Calculated properties

## Cu2ZnSnSe2S2 in Fmm2, (001) surface
r2SCAN results
surface formation energy: 0.37 J/m^2

## Hg2AsBr (1 0 1) in I-42d
r2SCAN+rVV10 results
surface formation energy: 0.23 J/m^2